PET-OMat-S (machine-learned potential) predicts that a Sn dopant on a Sb site (SnSb) in CaZnSbH in R3m (1 in 8) has a substitution energy E_sub of 1.0 eV.